DFT results

Q: What does r²SCAN and r²SCAN+rVV10 give for orthorhombic Ba2InSbS5 in Cmc2_1?
A: The maximum electronic contribution to the Pockels coefficient is 0.81 pm/V.